DFT results

Interstitial Na in Bi4SiSe7 (space group P-3m1) was studied in a hydrogen-like model (on r2SCAN+rVV10's band mass) (remark: a hydrogen-like estimate), where its defect donor level below the conduction band edge equals 0.00 eV and its trap depth of the deepest defect level, relative to the nearest band edge equals 0.00 eV.
Within r2SCAN, against HSE06's band edges, a Ti dopant on an Al site (Ti_Al) in monoclinic aluminium niobate (space group C2/m) is found to have a defect donor level below the conduction band edge of 1.00 eV, a defect acceptor level above the valence band edge of 4.88 eV and a trap depth of the deepest defect level, relative to the nearest band edge of 1.00 eV.
The H interstitial (H_i) in ilmenite sodium niobium oxide was studied in r2SCAN, against HSE06's band edges, where its defect donor level below the conduction band edge equals 1.46 eV, its defect acceptor level above the valence band edge equals 4.37 eV, its trap depth of the deepest defect level, relative to the nearest band edge equals 1.46 eV and its H⁺ interstitial formation energy at the top of the valence band (chemical potential from H2 gas) equals -2.43 eV.
Sb on Te's site in Mg3ZnTe4 (space group P-43m) was studied in r2SCAN+rVV10, against HSE06's band edges, where its defect donor level below the conduction band edge equals 2.57 eV, its defect acceptor level above the valence band edge equals 1.02 eV and its trap depth of the deepest defect level, relative to the nearest band edge equals 1.02 eV.
Interstitial Ag in Hf2GeSiO8 (space group P-1) was studied in r2SCAN, against HSE06's band edges, where its defect donor level below the conduction band edge equals 1.84 eV, its trap depth of the deepest defect level, relative to the nearest band edge equals 1.84 eV and its defect acceptor level above the valence band edge equals 4.49 eV.
Within r2SCAN, against HSE06's band edges, the C interstitial (C_i) in Al3Ca3O14SbSi2 (space group P321) is found to have a defect donor level below the conduction band edge of 2.06 eV, a defect acceptor level above the valence band edge of 3.94 eV and a trap depth of the deepest defect level, relative to the nearest band edge of 2.06 eV.
A Ni dopant on a Ga site (Ni_Ga) in ordered Ga0.25Al0.75N (space group Pm) was studied in r2SCAN, against HSE06's band edges, where its defect donor level below the conduction band edge equals 4.20 eV, its defect acceptor level above the valence band edge equals 2.67 eV and its trap depth of the deepest defect level, relative to the nearest band edge equals 2.26 eV.
Within a hydrogen-like model (on r2SCAN+rVV10's band mass), the Ag interstitial (Ag_i) in AsInSeZn (space group R3m) (remark: a hydrogen-like estimate) is found to have a defect donor level below the conduction band edge of 0.01 eV and a trap depth of the deepest defect level, relative to the nearest band edge of 0.01 eV.